Calculations on V2Bi in I4/mmm with r2SCAN yield a ΔE_f of -0.04 eV/atom.
With r2SCAN, we obtain for Ge2Bi2S2Te3 in Cm a ΔE_f of -0.12 eV/atom.
Calculations on Fe3CrO6 in R-3 with r2SCAN yield a ΔE_f of -1.87 eV/atom.
With r2SCAN, we obtain for NaPbScS3 in Imm2 a ΔE_f of -1.50 eV/atom.
With LDA, we obtain for AuAg2In in P3m1 a ΔE_f of 0.00 eV/atom.
Calculations on ZnTiN2 in Pna21 with PBE yield a ΔE_f of -0.84 eV/atom.
Experiment gives As2Te3 (C2/m) a formation enthalpy of -9 kcal/mol (298 K). With rev-vdW-DF2, we obtain for As2Te3 in P1 a ΔE_f of 0.03 eV/atom.
With r2SCAN, we obtain for PbFCl-type lanthanum fluorosulfide a ΔE_f of -3.46 eV/atom.
With r²SCAN+U, we obtain for Cs2MgMnF6 in P-6m2 a ΔE_f of -3.26 eV/atom.
Experimentally, CdGeAs2 (I-42d) has a formation enthalpy of -64.8 kJ/mol. With r2SCAN, we obtain for chalcopyrite CdGeAs2 in I-42d a ΔE_f of -0.15 eV/atom.
Calculations on Mg(SO3F)2·2H2O in P2_1/c with r²SCAN+rVV10 yield a ΔE_f of -1.67 eV/atom.
Calculations on CsCr2NS2 in Pmm2 with r2SCAN yield a ΔE_f of -1.00 eV/atom.
Calculations on Ti4CN2 in I4/mmm with PBEsol (remark: doubtful) yield a ΔE_f of -1.45 eV/atom.
Calculations on Sc2AlC2 in I4/mmm with AM05 yield a ΔE_f of -0.40 eV/atom.
Calculations on AgMnF5 in P-1 with r²SCAN+U yield a ΔE_f of -2.18 eV/atom.
With r²SCAN+U, we obtain for ZnVCl4 in Pmc21 a ΔE_f of -1.41 eV/atom.
Calculations on Ca3NiPt2Cd3 in P-62m with r2SCAN yield a ΔE_f of -0.60 eV/atom.
Calculations on Pt3In8 in Pm-3m with r²SCAN+rVV10 yield a ΔE_f of -0.44 eV/atom.
With r²SCAN+D3(BJ), we obtain for Rb4I3F in Pm-3m (remark: doubtful: it includes the strain energy of another functional's geometry) a ΔE_f of -2.02 eV/atom.
With r2SCAN, we obtain for TaNbC in P3m1 a ΔE_f of -0.68 eV/atom.
Experimentally, SnO2 (tetragonal, P42/mnm) has a formation enthalpy of -580.7 kJ/mol (298 K). With HSE06, we obtain for SnO2 (tin dioxide) in Imm2 a ΔE_f of -1.54 eV/atom.
With r²SCAN+U, we obtain for Sr3Cr4O7 in I4/mmm a ΔE_f of -2.24 eV/atom.
With r²SCAN+U, we obtain for brownmillerite Sr2MnAlO5 a ΔE_f of -2.98 eV/atom.
Calculations on LiSrBi2I in P4/nmm with r²SCAN+rVV10 yield a ΔE_f of -0.97 eV/atom.